r2SCAN meta-GGA run on Sr2Al3Ge (space group Pmm2) finished: energy above the convex hull = 29 meV atom⁻¹, cohesive energy per atom = 3.47 eV per atom, Fermi-level density of states = 0.30 per eV per atom, unrenormalised electronic heat capacity coefficient = 4.32 mJ/(mol K²), ρ_calc = 3.38 g/cm3
r2SCAN meta-GGA run on Ni3PtSi8 (space group Pm-3m) finished: αV/3 (300 K) = 9.690 10⁻⁶/K, Grüneisen constant γ at room temperature = 1.792, Cp at room temperature = 264.6 J/(mol K), S at 298.15 K = 272.9 J/(mol K)